r2SCAN run on Cu4NiGa3Te8 (P2) finished: total magnetic moment per atom = 0.00 μ_B/atom
r2SCAN+rVV10 run on C5H3N2S2 (P21) finished: total magnetic moment per atom = 0.00 μ_B/atom
r2SCAN+rVV10 run on BaMgCl4 (I41/a) finished: total magnetic moment per atom = 0.00 μ_B/atom
r2SCAN run on TbAu2Si2 (I4/mmm) finished: total magnetic moment per atom = 1.16 μ_B/atom
r2SCAN run on Ac2AlP3 (Pnma) finished: total magnetic moment per atom = 0.00 μ_B/atom
r2SCAN run on Cr3Se3S (Cm) finished: total magnetic moment per atom = 1.43 μ_B/atom
PBEsol run on BaIn2Ge2 (P-3m1) finished: total magnetic moment per atom = 0.00 μ_B/atom
r2SCAN run on Ti2VSi2 (P4/mbm) (remark: the magnetic order is undecided) finished: total magnetic moment per atom = 0.00 μ_B/atom
BEEF-vdW run on EuHg (110) surface (Pm-3m), 10.7 Å film finished: total magnetic moment per atom = 3.59 μ_B/atom
r2SCAN+U+rVV10 run on Cs2CuMnBr6 (P4/nmm) finished: total magnetic moment per atom = 0.40 μ_B/atom
r2SCAN+SOC run on L12 FePd3, at 7.5 GPa finished: total magnetic moment per atom = 1.10 μ_B/atom [expt.: FePd3 (Cu3Au type, Pm-3m) at ambient pressure: saturation moment per atom 1.1 μB (atomically ordered, low temperature)]
HSEsol run on CsLi3TiS4 (R3m) finished: total magnetic moment per atom = 0.00 μ_B/atom
r2SCAN+rVV10 run on LiAs5O12 (Pm) finished: total magnetic moment per atom = 0.00 μ_B/atom
r2SCAN run on Cs9(CN)2Cl7 (Cm) finished: total magnetic moment per atom = 0.00 μ_B/atom
r2SCAN run on Ba2Ag2CuZnF14 (C2/c) finished: total magnetic moment per atom = 0.00 μ_B/atom
r2SCAN+rVV10 run on Mo3Bi (P4/nmm) finished: total magnetic moment per atom = 0.00 μ_B/atom